Computed values

crystal  symmetry  method  phonon free energy at 50 K [meV atom⁻¹]  phonon free energy at 100 K [meV atom⁻¹]  phonon free energy at 200 K [meV atom⁻¹]  phonon free energy at 298 K [meV atom⁻¹]  phonon free energy at 600 K [meV atom⁻¹]  phonon free energy at 1000 K [meV atom⁻¹]
CoBO3  R-3c  r²SCAN+U  112  112  109  102  51  -65
Mg2RuH4  Cmcm  r2SCAN  131  130  124  113  52  -75
Hf2 Pd4 Sb4 Zr1  I-42m  r2SCAN  26  21  0.0  -33  -178  -430
Ba2SnSb2  Cmc21  r²SCAN+rVV10  15  6  -27  -72  -255  -557